Computed values

Br$_2$Cl$_4$Rb$_2$Ru (100) surface (I4/mmm, no. 139), d$_{slab}$ = 10.7 Å / HSE06 / magnetic moment per atom: 0.22 Bohr magnetons per atom
IrMg$_4$Pt$_2$ (R-3m, no. 166) / r2SCAN (remark: metallic, and in good metals electrons carry most of the heat) / Pugh's ratio B/G: 2.49 / longitudinal speed of sound: 4.18 km s⁻¹ / transverse wave speed c$_T$: 2.14 km s⁻¹ / average acoustic velocity: 2.39 km s⁻¹ / Debye temperature: 276 K / κ$_{ph}$,min: 0.71 W/m-K
CaGeO$_8$P$_2$ (C2/c, no. 15) / r2SCAN / ΔH$_f$: -2.52 eV atom⁻¹
As$_2$Be$_2$Mg (P-3m1, no. 164) / r2SCAN / ΔH$_f$: -0.44 eV atom⁻¹
RhSi$_3$Y (Cmmm, no. 65) / r2SCAN / Y 4d contribution to N(E$_F$) in states per eV per Y atom: 0.65 / Rh 4d contribution to N(E$_F$) in states per eV per Rh atom: 0.46 / Si 3p contribution to N(E$_F$) in states per eV per Si atom: 0.28
AuCu$_2$La$_3$ (P4/mmm, no. 123), lattice fixed to that of La$_3$AuZn$_2$ / HSE12 (remark: doubtful) / DOS within ~0.2 eV of E$_F$: 0.647 states/eV per atom
Ni$_2$PtV (I-4m2, no. 119) / r2SCAN / largest local spin moment inside an integration sphere: 0.63 Bohr magnetons
Li$_4$PmTe$_8$Tm$_3$ (R-3m, no. 166) / r²SCAN+rVV10 / energy spacing of the two uppermost valence bands: 0.00 eV
SbSe$_4$V (C2/m, no. 12) / r²SCAN+rVV10 / average atomic basin volume of vanadium from Bader analysis: 10.3 Å3 / average atomic basin volume of antimony from Bader analysis: 18.1 Å3 / average atomic basin volume of selenium from Bader analysis: 29.4 Å3
CuAl(SO4)2Cl·14H2O (P-1) / r²SCAN+U+rVV10 / hull distance: 1 meV/atom / mass density: 1.90 g/cc; vs experimental value: density 1.83 g/cm³ (aubertite, calculated from X-ray cell)
CuRh$_2$Ti (P4/mmm, no. 123) / r2SCAN / reflectance at 450 nm: 69 % / reflectance at 550 nm: 66 % / reflectance at 633 nm: 62 % / reflectance at 650 nm: 62 %
cubic As$_2$Si / r2SCAN / DOS within ~0.4 eV of E$_F$: 0.154 states/eV per atom
AuCa$_2$Pt$_3$ (R-3m, no. 166) / HSE06 / bulk modulus: 126 GPa
LiTaO3 (R-3c) / HSE06+BSE / E$_b$ (lowest direct exciton): 0.494 eV / n at 589 nm including e–h interaction: 2.304; vs experimental value: LiTaO3 (trigonal, R3c): refractive index 2.176 (at 633 nm)
Pm-3m HoTl(110) grown on P4$_2$/mnm CrO$_2$(100) / r²SCAN+rVV10 / interface separation energy: 4.24 J m⁻² / d$_{min}$ (film–substrate): 2.11 Å / ΔΦ (HoTl relative to CrO$_2$): -2.70 eV
Co$_3$MnSe$_4$ (P-43m, no. 215) / r²SCAN shifted to the HSE06 gap / long-wavelength refractive index: 2.91 / ε$_∞$: 8.46 / refractive index n (λ = 589 nm): 4.13 / optical absorption edge at 1 μm⁻¹ (direct transitions only): 1.96 eV / calculated absorption onset relative to the band gap: 0.29 eV / optical absorption edge at 10 μm⁻¹ (direct transitions only): 2.02 eV
Au2Sb (P63/mmc), (11-20) surface, 10.4 Å film / rev-vdW-DF2 (remark: doubtful: it includes the strain energy of another functional's geometry) / surface energy σ: 0.92 J m⁻²
AuFeHf$_2$ (P4/mmm, no. 123) / r2SCAN / logarithmic volume derivative of the magnetic moment: 1.76 / B: 149 GPa
ordered AgIn$_{0.5}$Ga$_{0.5}$Te$_2$ (I-4, no. 82), electron transport / HSE06 with spin–orbit coupling / Seebeck coefficient (1e+18 cm⁻³ doping, 900 K): -347 μV K⁻¹ / Seebeck coefficient (1e+19 cm⁻³ doping, 900 K): -172 μV K⁻¹ / Seebeck coefficient (1e+20 cm⁻³ doping, 900 K): -93 μV K⁻¹
Cu$_2$Ge$_2$O$_5$ (P-1, no. 2) / r2SCAN / ΔH$_f$: -1.31 eV atom⁻¹
I4$_1$/amd ZrSiO$_4$(110) with a P4$_2$/mnm TiO$_2$(100) overlayer, lattice match 2 / r²SCAN+rVV10 with HSE06 band edges / valence band discontinuity ΔE$_v$ (positive if higher in TiO$_2$): 0.600 eV / conduction band discontinuity ΔE$_c$ (positive if higher in TiO$_2$): -2.52 eV
Ca8MgZn2 (C2/m) / r2SCAN / minimum Ca–Zn interatomic distance: 3.05 Å / minimum Ca–Mg interatomic distance: 3.53 Å
CaNa$_2$O$_4$Pu (P2/m, no. 10) / r2SCAN / magnetic moment per atom: 0.00 Bohr magnetons per atom
γ-O$_6$Sr$_3$W, electron transport / HSE06 / max. power factor/τ (T = 300 K): 7.7 ×10¹⁰ W/(m K² s) / max. power factor/τ (T = 600 K): 12 ×10¹⁰ W/(m K² s) / max. power factor/τ (T = 900 K): 11 ×10¹⁰ W/(m K² s)